Calculated properties

r2SCANh run on ordered Mg0.5Cd0.5Te in #115 finished: computed band gap = 2.49 eV
PBE0 run on calcium tin bromide CaSn2Br6 in #166 finished: computed band gap = 3.51 eV
r2SCAN+rVV10 run on platinum gallium telluride PtGaTe4 in #12 finished: computed band gap = 0.00 eV
HSE06 run on CdNaPSe4 in #82 finished: computed band gap = 2.97 eV
optB86b-vdW+SOC run on paramontroseite VO2, -1.2% equibiaxial strain in (010) finished: computed band gap = 0.00 eV; vs measured: unstrained VO2 (monoclinic): band gap 0.6 eV (semiconducting phase, approximate value)
HSE06 run on AlIn2Sb3 in Imm2, +1% uniaxial strain along [100] finished: computed band gap = 0.00 eV
r2SCAN+SOC run on CdRb2SbH (010) in #11, film 4.7 angstroms in thickness finished: computed band gap = 1.42 eV
DD-RSH-CAM with spin-orbit coupling run on SiAsTe3 in #148 finished: computed band gap = 0.85 eV
vdW-DF-cx run on lanthanum copper tin sulfide LaCuSnS3 in #11, -2% equibiaxial strain in (001) finished: computed band gap = 1.31 eV
HSE06 run on potassium lead indium fluoride KPbInF6 in #74 finished: computed band gap = 5.11 eV
vdW-DF run on V-Ru-Ni compound VRuNi in #187 finished: computed band gap = 0.00 eV
HISS run on Zr-Ir-Cu compound Zr4IrCu in #123 finished: computed band gap = 0.00 eV
DD-RSH-CAM run on Rb3NbSe3Te in Cmc21, Cm order with 40% unlike pairs finished: computed band gap = 3.18 eV
HSE06 run on sodium lithium plutonium bromide NaLiPuBr6 in #163 finished: computed band gap = 1.98 eV
r2SCAN+D3(BJ) run on zirconium tantalum tin sulfide ZrTaSnS6 in #156 finished: computed band gap = 0.00 eV
HSE06 run on sodium yttrium copper phosphide NaYCu2P2 in #164 finished: computed band gap = 0.00 eV
HSE06 run on rubidium potassium tin chloride RbKSnCl4 in #107 finished: computed band gap = 2.02 eV
r2SCAN run on Sc-Mn-Ru compound Sc6MnRu5 in #71 finished: computed band gap = 0.00 eV
HSE06 run on lithium calcium iridium hydride LiCaIrH6 in #216 finished: computed band gap = 4.77 eV
rVV10 run on SnSe in P3m1, on the lattice of GeSe (remark: doubtful: it relaxed to a cell whose proportions differ from the given one's by over 8%) finished: computed band gap = 0.00 eV; vs measured: unstrained SnSe (layered orthorhombic, Pnma): band gap 0.86 eV (298 K)
r2SCAN run on hafnium palladium carbide Hf2PdC in #63 finished: computed band gap = 0.00 eV
HSE06 run on AsTe2 in P21 finished: computed band gap = 0.43 eV
HSE06 run on V3AlC2 in P63/mmc finished: computed band gap = 0.00 eV
r2SCAN run on Zr-Fe-Co compound ZrFeCo2 in #166 finished: computed band gap = 0.00 eV
HSE06 run on Na3Fe3Te2O12 in Ia-3d finished: computed band gap = 3.99 eV
r2SCAN+rVV10 run on Zr2PON in #156 finished: computed band gap = 0.30 eV
HSE06 run on InAt in #225 finished: computed band gap = 1.29 eV
HSE06 run on SrSiAs2O8 in #12 finished: computed band gap = 5.56 eV
r2SCAN run on ordered Hg0.5Cd0.25Zn0.25S in #121 finished: computed band gap = 0.76 eV
ωB97X run on wolframite-type NbGaO4 finished: computed band gap = 9.80 eV
HSE06 run on ordered HgS0.25Se0.25Te0.5 in #121, uniaxially strained by -2.4% along [110] finished: computed band gap = 0.00 eV
HSE06 run on ordered Sr1.5Ca0.5MnTiO6 in #35 finished: computed band gap = 1.97 eV